monoclinic silver indium diphosphate (space group P2₁/c) by hybrid DFT (HSE06) → computed least direct gap 4.49 eV, computed band gap with spin-orbit coupling 4.43 eV
triclinic C₁₃H₁₁NO₄ (space group P1̄) by hybrid DFT (HSE06) → computed least direct gap 2.99 eV, computed band gap with spin-orbit coupling 2.94 eV
monoclinic Bi₄(Te₂O₁₀)(IO₃)₂Cl₂ (space group Cc) by hybrid DFT (HSE06) → computed least direct gap 4.34 eV, computed band gap with spin-orbit coupling 3.85 eV, computed least direct gap with spin-orbit coupling 3.85 eV
monoclinic Ag₂P₃ (space group C2/m) by hybrid DFT (HSE06) → computed least direct gap 1.56 eV, computed band gap with spin-orbit coupling 1.00 eV
orthorhombic RaPdCl₅ (space group Immm) by hybrid DFT (HSE06) → computed least direct gap 1.59 eV
C16H22F4I2N2 (space group P-1) by hybrid DFT (HSE06) → computed least direct gap 4.77 eV, computed band gap with spin-orbit coupling 4.69 eV, computed least direct gap with spin-orbit coupling 4.73 eV
tetragonal BaSnP₂ (space group I4̄2d) by hybrid DFT (HSE06) → computed least direct gap 1.67 eV, computed band gap with spin-orbit coupling 1.42 eV, computed least direct gap with spin-orbit coupling 1.67 eV
hexagonal CsTlO₂ (space group P6₃/mmc) by hybrid DFT (HSE06) → computed least direct gap 2.24 eV, computed band gap with spin-orbit coupling 2.11 eV